[MACE-MPA-0 (machine-learned potential)] ZrTiSi4 in Pm: volume of the conventional unit cell = 93.13 Å³, number of formula units Z = 1
[DFT (r2SCAN)] Zr2S3 in C2/m, monoclinic: cell volume V = 410.4 Å³, number of formula units Z = 4, volume per atom = 20.52 Å³
[DFT (r2SCAN)] Gd6Ni2Sn in Immm, orthorhombic: volume of the unit cell = 941.4 Å³, number of formula units Z = 4
[DFT (r2SCAN)] Pb3Sn3Se2Te4 in C2/m, monoclinic: unit cell volume = 766.7 Å³, number of atoms in the cell = 24
[PET-OMat-S (machine-learned potential)] cadmium chromium selenide spinel: unit-cell volume (Z = 8) = 1283 Å³, volume per atom = 22.90 Å³
[r2SCAN+D3] beryllonite (NaBePO4) in P21/c: unit cell volume = 879.5 Å³, number of formula units Z = 12
[DFT (r2SCAN)] CoVO3 in P-1, triclinic: unit cell volume (10 atoms) = 98.70 Å³
[DFT (PBE)] LaLuRh6B4 in P6/mmm, hexagonal: volume of the conventional unit cell = 161.7 Å³, number of atoms in the cell = 12
[PET-OMat-S (machine-learned potential)] Ti3NbCo8 in P-4m2, tetragonal: unit cell volume (Z = 1) = 148.0 Å³
[DFT (r2SCAN)] FeGa2Al in P-42_1m, tetragonal: conventional cell volume = 1234 Å³, number of formula units Z = 20
[DFT (r2SCAN)] MgCd3Hg2Se2Te4 in P1: conventional cell volume = 392.9 Å³, number of formula units Z = 1, volume per atom = 32.74 Å³
[DFT (r2SCAN)] samarium trihydride in P-3c1, trigonal: volume of the unit cell (Z = 6) = 251.3 Å³, volume per atom = 10.47 Å³
[WC] AuGaSe2 in C2: unit-cell volume (8 atoms) = 185.8 Å³, volume per atom = 23.23 Å³
[DFT (r2SCAN)] tungsten tetrachloride in C2/m, monoclinic: cell volume V (20 atoms) = 494.6 Å³
[AM05] zinc-blende BP in F-43m: unit cell volume = 92.32 Å³, number of formula units Z = 4
[PET-OMat-S (machine-learned potential)] Fe3Pt5CoNi in Pm, monoclinic: unit cell volume (10 atoms) = 131.0 Å³, volume per atom = 13.10 Å³
[DFT (r2SCAN)] CsRbZnSn in Ama2: conventional cell volume (16 atoms) = 672.3 Å³, volume per atom = 42.02 Å³
[HSEsol] ZnCo2O4 in Fd-3m: unit cell volume = 507.9 Å³, number of atoms in the cell = 56, volume per atom = 9.070 Å³
[DFT (PBEsol)] CsKIn2O2 in Cm, monoclinic: unit cell volume = 299.0 Å³, number of atoms in the cell = 12, volume per atom = 24.91 Å³
[DFT (PBEsol)] Lu3NiAl3Ge2 in P-62m, hexagonal: volume of the unit cell = 160.1 Å³, number of formula units Z = 1
[B3LYP] TaNSe in Pmmn, orthorhombic: cell volume = 187.3 Å³, number of formula units Z = 2
[DFT (PBEsol)] kagome iron germanide: volume of the unit cell (Z = 3) = 82.67 Å³
[SG4] ordered Sr0.5Ca0.5N6 in F222, orthorhombic: cell volume V = 784.6 Å³, number of atoms in the cell = 56, volume per atom = 14.01 Å³
[DFT (r2SCAN)] Ce3Ga5O12 in Ia-3d, cubic: cell volume (160 atoms) = 1995 Å³
[DFT (PBEsol)] Ga4PAs2Sb in I-42m, tetragonal: unit cell volume = 373.2 Å³, number of formula units Z = 2, volume per atom = 23.33 Å³
[DFT (r2SCAN)] ScAgSi in Pnma: volume of the unit cell = 212.3 Å³, number of atoms in the cell = 12, volume per atom = 17.69 Å³
[PET-OMat-S (machine-learned potential)] HfB12 in Fm-3m: cell volume V (52 atoms) = 401.5 Å³
[DFT (LDA)] BaRuFeO6 in P312, trigonal (remark: doubtful): volume of the unit cell = 119.9 Å³, number of formula units Z = 1
[GFN1-xTB (tight binding)] ordered Ge0.25Si0.75 in Cmme, orthorhombic: volume of the unit cell (16 atoms) = 377.8 Å³
[DFT (r2SCAN)] CaYGa6 in Pmm2, orthorhombic: volume of the conventional unit cell = 158.0 Å³, number of formula units Z = 1
[DFT (r2SCAN)] KRaY(BO3)2 in R3m, rhombohedral: unit cell volume (hexagonal axes) = 468.6 Å³, number of atoms in the cell = 33
[PET-OMat-S (machine-learned potential)] Ba2IrNiO6 in Fm-3m, cubic: unit cell volume = 542.6 Å³, number of formula units Z = 4